Compound & Space group & Case & Theory & Remark & Result \\
\hline
CrFe2ZnO6 & No. 146 & - & vdW-DF-cx & - & net magnetization 0.4 μ_B/atom \\
PtP2S6 & No. 5 & - & r2SCAN+SOC & The undoped crystal's own electrons and holes change the coefficient by 10 μV/K or more up to 10¹⁸ per cm³ at 900 K, and the second set's often at heavier doping and lower temperature too. Those values hang on the gap, and on giving electrons and holes the same relaxation time. r2SCAN usually makes a gap too narrow. HSE06 gives these bands a gap of 1.85 eV & Seebeck coefficient α at 600 K without doping -256 μV K⁻¹; Seebeck coefficient α at 900 K without doping -212 μV K⁻¹ \\
Ag2GaSe3 & Cc & - & r2SCAN+rVV10 & - & shear elastic modulus 9.2 GPa; Young's modulus E 26.2 GPa; Poisson's ratio 0.43; mass density 5.83 g/cc; bulk modulus 59.2 GPa; elastic anisotropy (universal index) 2.8 \\
Ni6AlZr & No. 123 & with the lattice vectors of ZrCoNi6 & HISS & - & calculated energy gap 0.0 eV \\